[r²SCAN] intermetallic Cu7AuAl16 in Fm-3m: magnetic moment = 0.0 μB per atom
[r2SCAN with HSE06 band edges] Ca6SnO8 in Fm-3m, interstitial H, in the growth that favours it most: formation energy with Fermi level at valence band top (charge +1) = -2.09 eV, formation energy with Fermi level at valence band top (charge 0) = 1.97 eV, formation energy with Fermi level at valence band top (charge -1) = 5.79 eV